Task: estimate the r²SCAN+rVV10 result for CuAuTe3 in P3m1.
Answer: net magnetic moment μ 0.00 μB/atom

Task: estimate the r2SCAN result for BaSr2O3 in Immm.
Answer: net magnetic moment μ 0.00 μB/atom

Q: What does r2SCAN give for Sr2Ni5Cu5 in Pmmm?
A: The net magnetic moment μ is 0.00 μB/atom.

Task: estimate the r2SCAN result for WFeP in Pnma.
Answer: net magnetic moment μ 0.00 μB/atom

Q: What does r²SCAN+rVV10 give for NpHCl2 in P6_3/mmc?
A: The net magnetic moment μ is 0.00 μB/atom.

Q: What does r²SCAN+rVV10 give for Cu3Hg2In3Te8 in P-4?
A: The net magnetic moment μ is 0.00 μB/atom.

Q: What does r²SCAN+rVV10 give for NiAgCu2 in R3m (remark: doubtful)?
A: The net magnetic moment μ is 0.08 μB/atom.

Q: What does HSE06+D3 give for h-holmium manganite (remark: 4f moments left out)?
A: The net magnetic moment μ is 0.27 μB/atom.

Task: estimate the r2SCAN result for KHg2 in P6/mmm.
Answer: net magnetic moment μ 0.00 μB/atom

Q: What does r²SCAN+U give for SrMnIrO6 in P312?
A: The net magnetic moment μ is 0.00 μB/atom.

Q: What does r2SCAN give for NpAs in Fm-3m?
A: The net magnetic moment μ is 1.95 μB/atom.

Q: What does r2SCAN give for In11S16 in R-3m?
A: The net magnetic moment μ is 0.00 μB/atom.

Q: What does HSEsol give for In2V2O7 in Cm?
A: The net magnetic moment μ is 0.18 μB/atom.

Q: What does r2SCAN give for MgCo3B2 in P6422?
A: The net magnetic moment μ is 0.00 μB/atom.

Task: estimate the r2SCAN result for Ba2Er2O5 in C2/m.
Answer: net magnetic moment μ 0.67 μB/atom

Q: What does r²SCAN+U give for V2F7 in C2/c?
A: The net magnetic moment μ is 0.00 μB/atom.

Q: What does vdW-DF-cx give for Ge2Se3 in R-3m?
A: The net magnetic moment μ is 0.00 μB/atom.

Task: estimate the r²SCAN+rVV10 result for CeAgTeS in R-3m.
Answer: net magnetic moment μ 0.25 μB/atom

Task: estimate the r²SCAN+rVV10 result for V5Te8 in C2/m.
Answer: net magnetic moment μ 0.71 μB/atom

Q: What does HSE06 give for TiTaOs4AlSi in P4/mmm?
A: The net magnetic moment μ is 0.00 μB/atom.

Q: What does r2SCAN give for MoPd3 in I4/mmm?
A: The net magnetic moment μ is 0.15 μB/atom.

Task: estimate the r2SCAN result for ZrV2Al5 in I4/mmm.
Answer: net magnetic moment μ 0.00 μB/atom

Q: What does BEEF-vdW give for LaMn2O6 in P-31m?
A: The net magnetic moment μ is 0.56 μB/atom.

Task: estimate the r²SCAN+rVV10 result for orthorhombic dicalcium silicide.
Answer: net magnetic moment μ 0.00 μB/atom

Q: What does r2SCAN give for Li3NpS3 in R-3?
A: The net magnetic moment μ is 0.00 μB/atom.

Task: estimate the r²SCAN+rVV10 result for α-sodium hydroxide.
Answer: net magnetic moment μ 0.00 μB/atom

Q: What does r²SCAN+rVV10 give for Zr2CO2 in C2/m?
A: The net magnetic moment μ is 0.00 μB/atom.

Q: What does r²SCAN+rVV10 give for U(C2O4)2·2H2O in C2/c?
A: The net magnetic moment μ is 0.11 μB/atom.

Task: estimate the r2SCAN result for Ca3Si2P4 in P2_1/c.
Answer: net magnetic moment μ 0.00 μB/atom

Q: What does HSEsol give for Mn2IrRu2PtAl2 in P-4m2 (using the Mn2IrCo2PtAl2 cell parameters)?
A: The net magnetic moment μ is 0.93 μB/atom.

Q: What does HSEsol give for CsLiMnTe2 in I-4m2 (under biaxial strain of -0.8% in the (001) plane) (remark: not the ground state)?
A: The net magnetic moment μ is 1.00 μB/atom.

Q: What does r²SCAN+rVV10 give for CsKPdP2 in Cmcm?
A: The net magnetic moment μ is 0.00 μB/atom.